Q: What does rigid-ion Morse (force field) give for ilmenite-type MnGeO3 (#148)?
A: The cell volume (hexagonal axes, 30 atoms) is 316.0 Å³.

Task: estimate the r²SCAN result for CoIn (P6/mmm).
Answer: cell volume (6 atoms) 106.5 Å³ and volume per atom 17.75 Å³

Q: What does rVV10 give for triclinic C13H6Te12 (#2)?
A: The cell volume is 1288 Å³, the number of formula units Z is 2 and the volume per atom is 20.78 Å³.

Task: estimate the HSE03 result for hexagonal Ti2VRuN4 (#187).
Answer: cell volume (8 atoms) 74.26 Å³

Task: estimate the r2SCAN+U result for monoclinic HfGeVO6 (#13).
Answer: cell volume (Z = 4) 359.6 Å³

Q: What does SevenNet-0 (machine-learned potential) give for orthorhombic PbSn2ZnSe4 (#25)?
A: The cell volume is 215.6 Å³, the number of atoms in the cell is 8 and the volume per atom is 26.95 Å³.

Q: What does BEEF-vdW give for tetragonal Ga2AlP2As (#139)?
A: The cell volume is 213.9 Å³ and the number of atoms in the cell is 12.

Task: estimate the PET-OMat-S (machine-learned potential) result for cubic Mn4Ir3PtSn4 (#215) (remark: not the ground state).
Answer: cell volume 234.1 Å³ and number of atoms in the cell 12

Q: What does r²SCAN give for tetragonal Sc4Pd4SnPb (#127)?
A: The cell volume is 385.8 Å³, the number of formula units Z is 2 and the volume per atom is 19.29 Å³.

Q: What does r²SCAN give for rhombohedral SrB2S4 (#161)?
A: The cell volume (hexagonal axes, Z = 18) is 2811 Å³.

Task: estimate the HSE06 result for CaTiN2 (P4/nmm).
Answer: cell volume 106.9 Å³ and number of atoms in the cell 8

Q: What does r²SCAN give for orthorhombic BaSrNp2O6 (#65)?
A: The cell volume is 333.0 Å³ and the number of formula units Z is 2.

Q: What does LDA give for hexagonal W3Pd3Si2Ge (#174)?
A: The cell volume (9 atoms) is 127.8 Å³.

Task: estimate the PBE result for orthorhombic TmFeSn2 (#71).
Answer: cell volume 702.1 Å³ and number of atoms in the cell 32

Task: estimate the MACE-MPA-0 (machine-learned potential) result for orthorhombic MnVO4 (#31).
Answer: cell volume (12 atoms) 136.0 Å³

Q: What does PBEsol give for tetragonal MnFePd2Ni4 (#123)?
A: The cell volume is 95.54 Å³ and the number of formula units Z is 1.

Q: What does r2SCAN+U give for triclinic LiMnFe2O4 (#1)?
A: The cell volume (8 atoms) is 78.16 Å³.

Task: estimate the r²SCAN result for monoclinic Nd2Tb4O8(O2) (#10).
Answer: cell volume 452.2 Å³ and number of formula units Z 2

Task: estimate the r²SCAN result for rhombohedral Rb6K6WO6 (#148).
Answer: cell volume (hexagonal axes) 2343 Å³, number of atoms in the cell 57 and volume per atom 41.11 Å³

Task: estimate the r²SCAN result for tetragonal Rh4AgZn5 (#123).
Answer: cell volume 137.2 Å³ and number of formula units Z 1

Task: estimate the r²SCAN result for ZrNiCuAl (P-3m1).
Answer: cell volume 119.1 Å³ and number of formula units Z 2

Q: What does PBEsol give for orthorhombic La8Pt5AuPb2 (#42)?
A: The cell volume is 1700 Å³ and the number of formula units Z is 4.

Q: What does BEEF-vdW give for Mg2ZnHgSe4 (Cm)?
A: The cell volume (16 atoms) is 439.0 Å³ and the volume per atom is 27.43 Å³.

Q: What does PET-OMat-S (machine-learned potential) give for monoclinic Cu3PSSe3 (#8)?
A: The cell volume is 321.2 Å³ and the number of formula units Z is 2.